formula & space group & theory & width of hyperbolic range [eV] & mean interband ε2 from 800 to 2500 nm \\
\hline
La$_2$ScHfAs$_4$ & P2/m, #10 & r²SCAN & 0.00 & 3.1 \\
Y$_5$Ru$_4$Zn & P4/mmm, #123 & r²SCAN & 0.00 & 16 \\
Ca$_5$Au$_2$Cd & I4/mcm, #140 & r²SCAN & 0.00 & 38 \\
KAmS$_2$ & R-3m, #166 & r2SCAN+rVV10 & 0.15 & 1.8 \\
ZrGa$_6$Al & Cmmm, #65 & r²SCAN & 0.00 & 69 \\
Sr2AuTe & Cmcm & r2SCAN+rVV10 & 0.74 & 2.7 \\
Mg$_8$Au$_2$Al & Imm2, #44 & r²SCAN & 0.00 & 35 \\
La$_2$YGa$_2$ & P4/mbm, #127 & r²SCAN & 0.00 & 36 \\
SrAgTe$_2$S$_4$ & I-42m, #121 & r²SCAN & 0.00 & 36 \\
Pd4BiAs3 & Imm2 & r²SCAN & 0.00 & 56 \\
La$_3$Ga$_4$Ge$_4$ & Immm, #71 & r²SCAN & 0.00 & 47 \\
Y$_8$Ge$_3$BiTe$_4$ & R-3m, #166 & r2SCAN+rVV10 & 0.00 & 4.5 \\
Nb$_3$WMo$_8$ & Immm, #71 & r²SCAN & 0.00 & 32 \\
SrNi2Zn2 & I4/mmm & r²SCAN & 0.00 & 29 \\
NiZnBi & P2$_1$/m, #11 & r²SCAN & 0.00 & 47 \\
Ni$_4$RuGa$_5$ & P4/mmm, #123 & r²SCAN & 0.00 & 28 \\
YMg4Zn & Pmma & r²SCAN & 0.00 & 49 \\
YPdAuSi$_2$ & I-4m2, #119 & r²SCAN & 0.00 & 20 \\
ScZn$_2$Al & Cmcm, #63 & r²SCAN & 0.00 & 38 \\
Sr$_2$Pd$_3$Sn$_2$ & C2/m, #12 & r²SCAN & 0.12 & 30 \\
Pd$_5$Pt$_6$Bi & Immm, #71 & r²SCAN & 0.00 & 68 \\
Y3Cu2In3 & P-62m & r²SCAN & 0.00 & 27 \\
La$_4$IrPd & P2$_1$/m, #11 & r²SCAN & 0.00 & 44 \\
YbRhIn & Pnma, #62 & r²SCAN & 0.00 & 46 \\